NpAsSe (P4/nmm) | PET-OMat-S (machine-learned potential) | cell volume (Z = 2) 133.4 Å³
Ge2 Li4 Mn3 P6 (C222, #21) | r2SCAN meta-GGA | cell volume (30 atoms) 533.1 Å³ | volume per atom 17.77 Å³
Ag1 Mg1 Zn2 (Fm-3m, #225) | DFT (PBE) | cell volume 264.0 Å³ | number of formula units Z 4
Hf2 Si8 Ti3 Zr3 (Pmm2, #25) | PET-MAD-S 1.6 (machine-learned potential) | cell volume 269.9 Å³ | number of formula units Z 1
TiO2 (P3221) | PBEsol+U | cell volume (Z = 3) 182.7 Å³
Hf2 In2 N1 (R-3m, #166) | HSE12 | cell volume (hexagonal axes) 279.3 Å³ | number of atoms in the cell 15 | volume per atom 18.62 Å³
O8 Ti1 V2 Zr1 (P1, #1) | r2SCAN meta-GGA | cell volume 126.6 Å³ | number of formula units Z 1 | volume per atom 10.55 Å³
H4 Li3 Pt1 (P-3m1, #164) | r2SCAN meta-GGA | cell volume 66.72 Å³ | number of formula units Z 1
chromium(II) selenide (Cmcm, #63) | DFT (PBEsol) | cell volume 136.9 Å³ | number of atoms in the cell 8
Ba1 Ca2 O12 Sr1 Ti2 Zr2 (R3m, #160) | r2SCAN meta-GGA | cell volume (hexagonal axes, 60 atoms) 791.4 Å³
Ni1 Rh4 Ti5 (P4/mmm, #123) | r2SCAN meta-GGA | cell volume (10 atoms) 144.9 Å³
Ba1 C4 Co4 Sr1 (I422, #97) | HSE06 hybrid DFT | cell volume 331.7 Å³ | number of formula units Z 2
Cu2 In3 Y3 (P-62m, #189) | r2SCAN meta-GGA | cell volume (Z = 1) 183.3 Å³ | volume per atom 22.91 Å³
Ag1 Ba1 F6 (C2/m, #12) | SevenNet-l3i5 (machine-learned potential) (remark: doubtful) | cell volume 247.5 Å³ | number of atoms in the cell 16
Rh2CdAu3Zn6 (I4mm) | PET-OMat-S (machine-learned potential) | cell volume 377.9 Å³ | number of formula units Z 2
Hg2P3Cl (C2/c) | PET-OMAD-S (machine-learned potential) | cell volume (Z = 4) 516.9 Å³
F2 O9 Pb2 Ti4 (C2/m, #12) | AM05+U | cell volume (34 atoms) 435.0 Å³ | volume per atom 12.80 Å³
Al3 Pt4 W1 (P4/mmm, #123) | PET-OMat-S (machine-learned potential) | cell volume 119.0 Å³ | number of atoms in the cell 8 | volume per atom 14.87 Å³
Hg2 Mg1 Pb1 Te4 (I-42m, #121) | HSE06 hybrid DFT | cell volume 607.1 Å³ | number of atoms in the cell 16 | volume per atom 37.94 Å³
Zr2Ni (I4/mcm) | DFT-LDA | cell volume (Z = 4) 204.8 Å³ | volume per atom 17.07 Å³
CoFe4O8 (R3m) | r²SCAN+U | cell volume (hexagonal axes) 425.1 Å³ | number of atoms in the cell 39
RhPt (R-3m) | PET-OMat-S (machine-learned potential) | cell volume (hexagonal axes) 88.96 Å³ | number of formula units Z 3 | volume per atom 14.83 Å³
Ac3 Bi1 Te3 (R3c, #161) | r²SCAN+rVV10 | cell volume (hexagonal axes, 42 atoms) 1512 Å³
cubic perovskite strontium ferrate(IV) | DFT (PBEsol) | cell volume 54.69 Å³ | number of formula units Z 1
Ca2 La1 Se3 (Immm, #71) | DFT-LDA | cell volume 304.3 Å³ | number of formula units Z 2
GaPO4 (P21/c) | r2SCAN meta-GGA | cell volume (Z = 4) 313.4 Å³ | volume per atom 13.06 Å³
MnGeO2(BO3) (P21/c) | r²SCAN+U | cell volume 318.4 Å³ | number of atoms in the cell 32 | volume per atom 9.950 Å³
dimanganese boride (I4/mcm, #140) | PET-OMat-S (machine-learned potential) | cell volume (Z = 4) 105.4 Å³
O18 Se5 Te3 (R3, #146) | r²SCAN+D3(BJ) | cell volume (hexagonal axes, Z = 3) 1002 Å³
Ba1 O6 Pb1 Se1 Si1 (Cm, #8) | r2SCAN meta-GGA | cell volume 642.4 Å³ | number of atoms in the cell 40 | volume per atom 16.06 Å³
Br2 Cu3 F6 Sn1 (C2/m, #12) | r²SCAN+U | cell volume (24 atoms) 462.7 Å³
Ca2 Cu2 Ga1 (C2/m, #12) | r2SCAN meta-GGA | cell volume 205.0 Å³ | number of atoms in the cell 10